monoclinic InCe2K3S6 (C2/m)
functional: r2SCAN+rVV10
conventional cell volume (Z = 2): 638.6 Å³
volume per atom: 26.61 Å³